Formula  Theory  Remark  Electronic dielectric constant  Static dielectric constant
amorphous Si54Zr25Al21 oxynitride with 51% N  r2SCAN+rVV10  a learned potential made the glass  4.04  11.6
amorphous hafnium titanium silicon oxide (Ti/(Hf+Ti+Si) = 0.27, Si/(Hf+Ti+Si) = 0.22)  r2SCAN+rVV10  a learned potential made the glass  4.05  16.8
a-Si-Al-O-N (cation ratio Si:Al = 70:30, N/(N+O) = 0.32)  r2SCAN+rVV10  a learned potential made the glass  2.92  6.62
a-AsS (atomic ratio As:S = 30:70)  r2SCAN+rVV10  a learned potential made the glass  5.53  7.49
a-ZnInGaSiOx (Zn:In:Ga:Si = 46:20:17:17)  r2SCAN+rVV10  a learned potential made the glass  3.60  11.3
a-Sn-Zn-In-O (cation ratio Sn:Zn:In = 56:23:21)  r2SCAN+rVV10  a learned potential made the glass  4.33  14.8
a-TaHfOx (Ta:Hf = 60:40)  r2SCAN+rVV10  a learned potential made the glass  4.36  21.2
a-Si-B-O-N (cation ratio Si:B = 81:19, N/(N+O) = 0.68)  r2SCAN+rVV10  a learned potential made the glass  3.44  6.74
a-MgZrOx (Mg:Zr = 50:50)  r2SCAN+rVV10  a learned potential made the glass  3.94  18.8
a-Si₀.₅₇₇N₀.₄₂₃:H (48 at.% H, ρ = 2.353 g/cm³)  r2SCAN+rVV10  a learned potential made the glass; the glass is under strong stress  4.45  7.95
amorphous Si52B24P17Zn7 oxide  r2SCAN+rVV10  a learned potential made the glass  2.22  4.42
amorphous Si38Al37Ca25 oxide  r2SCAN+rVV10  a learned potential made the glass  2.57  7.53
a-Sn-In-Zn-O (cation ratio Sn:In:Zn = 50:25:25)  r2SCAN+rVV10  a learned potential made the glass  4.34  16.2
amorphous tin indium silicon oxide (In/(Sn+In+Si) = 0.17, Si/(Sn+In+Si) = 0.05)  r2SCAN+rVV10  a learned potential made the glass  4.20  14.7
a-SbS (atomic ratio Sb:S = 40:60)  r2SCAN+rVV10  a learned potential made the glass  7.74  22.0
a-Si-Mg-O-N (cation ratio Si:Mg = 84:16, N/(N+O) = 0.69)  r2SCAN+rVV10  a learned potential made the glass  3.55  8.31
a-HfTiZnOx (Hf:Ti:Zn = 67:27:6)  r2SCAN+rVV10  a learned potential made the glass  4.60  21.2
a-In–Se (13 at.% In and 87 at.% Se)  r2SCAN+rVV10  a learned potential made the glass  8.57  14.1
amorphous Sb24Ge10Se66  r2SCAN+rVV10  a learned potential made the glass  9.19  19.5
amorphous Si58Ca42 oxide  r2SCAN+rVV10  a learned potential made the glass  2.61  8.17
amorphous Hf88Zr12 oxide  r2SCAN+rVV10  a learned potential made the glass  4.49  20.4
a-LaNbBaOx (La:Nb:Ba = 50:37:13)  r2SCAN+rVV10  a learned potential made the glass  4.08  21.6
a-NbLaSiOx (Nb:La:Si = 73:20:7)  r2SCAN+rVV10  a learned potential made the glass  4.29  20.7
a-Ge–Sb–Se (44 at.% Ge, 17 at.% Sb and 39 at.% Se)  r2SCAN+rVV10  a learned potential made the glass  16.2  25.4